r2SCAN predicts that Hf$_3$Zr$_2$In$_3$ (Pmmm, No. 47) has a plasma energy ħω_p of 3.24 eV, a v$_F$,rms of 3.38 ×10⁵ m/s, a ρ$_0$ × λ of 17.1 ×10⁻¹⁶ Ω m², an ω$_p$,min of 2.58 eV, a largest principal plasma frequency of 3.74 eV and a ρ$_{0λ}$ along the best axis of 13.5 ×10⁻¹⁶ Ω m².
r2SCAN gives Pd$_8$GeSb$_2$ (Immm, No. 71) a plasma energy ħω_p of 3.64 eV, a v$_F$,rms of 5.11 ×10⁵ m/s, a ρ$_0$ × λ of 20.5 ×10⁻¹⁶ Ω m², an ω$_p$,min of 3.33 eV, a largest principal plasma frequency of 4.14 eV and a ρ$_{0λ}$ along the best axis of 16.1 ×10⁻¹⁶ Ω m².
r2SCAN predicts that Hf$_5$TaRu$_6$ (Immm, No. 71) has a plasma energy ħω_p of 4.14 eV, a v$_F$,rms of 5.58 ×10⁵ m/s, a ρ$_0$ × λ of 18.1 ×10⁻¹⁶ Ω m², an ω$_p$,min of 4.00 eV, a largest principal plasma frequency of 4.40 eV and a ρ$_{0λ}$ along the best axis of 16.7 ×10⁻¹⁶ Ω m².
r2SCAN+rVV10 gives CaLa$_2$Se$_3$ (Immm, No. 71) a plasma energy ħω_p of 4.13 eV, a v$_F$,rms of 6.40 ×10⁵ m/s, a ρ$_0$ × λ of 19.0 ×10⁻¹⁶ Ω m², an ω$_p$,min of 3.23 eV, a largest principal plasma frequency of 4.63 eV and a ρ$_{0λ}$ along the best axis of 16.1 ×10⁻¹⁶ Ω m².
r2SCAN predicts that ZrAuSn2 (P4/mmm) has a plasma energy ħω_p of 5.64 eV, a v$_F$,rms of 7.30 ×10⁵ m/s, a ρ$_0$ × λ of 12.7 ×10⁻¹⁶ Ω m², an ω$_p$,min of 5.60 eV, a largest principal plasma frequency of 5.66 eV and a ρ$_{0λ}$ along the best axis of 12.6 ×10⁻¹⁶ Ω m².
r2SCAN gives CaAgGe$_2$ (P2$_1$/m, No. 11) a plasma energy ħω_p of 3.85 eV, a v$_F$,rms of 7.15 ×10⁵ m/s, a ρ$_0$ × λ of 24.5 ×10⁻¹⁶ Ω m², an ω$_p$,min of 3.30 eV, a largest principal plasma frequency of 4.22 eV and a ρ$_{0λ}$ along the best axis of 20.3 ×10⁻¹⁶ Ω m².
r2SCAN+rVV10 predicts that Sr$_6$As$_3$O$_2$ (I4/mmm, No. 139) has a plasma energy ħω_p of 1.56 eV, a v$_F$,rms of 2.25 ×10⁵ m/s, a ρ$_0$ × λ of 47.8 ×10⁻¹⁶ Ω m², an ω$_p$,min of 0.73 eV, a largest principal plasma frequency of 1.84 eV and a ρ$_{0λ}$ along the best axis of 34.8 ×10⁻¹⁶ Ω m².
r2SCAN+rVV10 gives Sr$_2$PdAuSb$_2$ (P$\bar{6}$m2, No. 187) a plasma energy ħω_p of 3.55 eV, a v$_F$,rms of 7.93 ×10⁵ m/s, a ρ$_0$ × λ of 31.9 ×10⁻¹⁶ Ω m², an ω$_p$,min of 0.22 eV, a largest principal plasma frequency of 4.34 eV and a ρ$_{0λ}$ along the best axis of 21.4 ×10⁻¹⁶ Ω m².